Sc4BiAs2Te (space group Cmmm) | r²SCAN | mean bond length at the As site for 6-fold coordination 2.861 Å